Q: What does PBEsol, quasi-harmonic to first order, at constant pressure give for Al3B4N [Cm]?
A: The Cp at room temperature (PBEsol) is 124.8 J/(mol K).

Q: What does PBEsol, quasi-harmonic to first order, at constant pressure, with the electrons' part, if any give for Tm2Cd4Zn3 [C2/m]?
A: The Cp at room temperature (PBEsol) is 227.7 J/(mol K).

Task: estimate the PBEsol, quasi-harmonic to first order, at constant pressure result for SrLaAlO4 [I4mm].
Answer: Cp at room temperature (PBEsol) 142.8 J/(mol K)

Task: estimate the PBEsol, quasi-harmonic to first order, at constant pressure, with the electrons' part, if any result for Ac4Sn3 [I-43d].
Answer: Cp at room temperature (PBEsol) 176.4 J/(mol K)

Q: What does PBEsol, quasi-harmonic to first order, at constant pressure give for Hf2BN [R3m]?
A: The Cp at room temperature (PBEsol) is 77.6 J/(mol K).

Q: What does PBEsol, quasi-harmonic to first order, at constant pressure, with the electrons' part, if any give for Hf3Nb2Ge3C [P63/mcm]?
A: The Cp at room temperature (PBEsol) is 205.2 J/(mol K).

Q: What does PBEsol, quasi-harmonic to first order, at constant pressure, with the electrons' part, if any give for CsKSrWO5 [P4/nmm]?
A: The Cp at room temperature (PBEsol) is 190.8 J/(mol K).

Task: estimate the PBEsol, quasi-harmonic to first order, at constant pressure result for Na3NdBi2 [P-3m1].
Answer: Cp at room temperature (PBEsol) 152.4 J/(mol K)

Q: What does PBEsol, quasi-harmonic to first order, at constant pressure, with the electrons' part, if any give for Zr3N2 [Fddd]?
A: The Cp at room temperature (PBEsol) is 103.5 J/(mol K).

Task: estimate the PBEsol, quasi-harmonic to first order, at constant pressure result for ZnHf(BO3)2 [R-3].
Answer: Cp at room temperature (PBEsol) 164 J/(mol K)

Q: What does PBEsol, quasi-harmonic to first order, at constant pressure, with the electrons' part, if any give for NaHoGa4 [P-6m2]?
A: The Cp at room temperature (PBEsol) is 147.0 J/(mol K).

Q: What does PBEsol, quasi-harmonic to first order, at constant pressure, with the electrons' part, if any give for NaAgTe [P4/nmm]?
A: The Cp at room temperature (PBEsol) is 78.0 J/(mol K).

Q: What does PBEsol, quasi-harmonic to first order, at constant pressure give for TiTaB4 [Immm]?
A: The Cp at room temperature (PBEsol) is 94.2 J/(mol K).

Q: What does PBEsol, quasi-harmonic to first order, at constant pressure, with the electrons' part, if any give for ScNbSnB2 [P3m1]?
A: The Cp at room temperature (PBEsol) is 98.0 J/(mol K).

Q: What does PBEsol, quasi-harmonic to first order, at constant pressure, with the electrons' part, if any give for BeB2C2 [P63/mmc]?
A: The Cp at room temperature (PBEsol) is 57.5 J/(mol K).

Q: What does PBEsol, quasi-harmonic to first order, at constant pressure, with the electrons' part, if any give for Mg13TlPb5 [P3m1]?
A: The Cp at room temperature (PBEsol) is 471 J/(mol K).